Computed values

[r2SCAN+rVV10] PbNb6S8 in No. 147: magnetic moment = 0.0 Bohr magnetons per atom
[r2SCANh] KAgF4 in No. 140: magnetic moment = 0.0 Bohr magnetons per atom
[optB86b-vdW] InAlO3 in No. 160: magnetic moment = 0.0 Bohr magnetons per atom
[r2SCAN] KCuFeF6 in P21/c: magnetic moment = 0.0 Bohr magnetons per atom
[HSE06] CaCuP in No. 194: magnetic moment = 0.0 Bohr magnetons per atom
[r2SCAN+rVV10] ordered Cs0.2Rb0.8Cl in No. 12: magnetic moment = 0.0 Bohr magnetons per atom
[r2SCAN] GeNbS4 in C2/m: magnetic moment = 0.0 Bohr magnetons per atom
[r2SCAN] Pd2PbBi2 in No. 139: magnetic moment = 0.0 Bohr magnetons per atom
[r2SCAN] KMo2S4 in C2/m: magnetic moment = 0.0 Bohr magnetons per atom
[r2SCAN+rVV10] Hf3InN in No. 221: magnetic moment = 0.0 Bohr magnetons per atom
[r2SCAN+rVV10] CsSnI2Br perovskite in No. 123: magnetic moment = 0.0 Bohr magnetons per atom
[r2SCAN+rVV10] Ag2TeBr4 in No. 2: magnetic moment = 0.0 Bohr magnetons per atom
[PBE] Pa2O5 in No. 166: magnetic moment = 0.0 Bohr magnetons per atom
[r2SCAN+U] Sr8Ni8O23 in No. 1: magnetic moment = 0.0 Bohr magnetons per atom
[r2SCAN] BaNb5O8 in No. 83: magnetic moment = 0.0 Bohr magnetons per atom
[r2SCAN] Sr2CrMoO5 in No. 107: magnetic moment = 0.0 Bohr magnetons per atom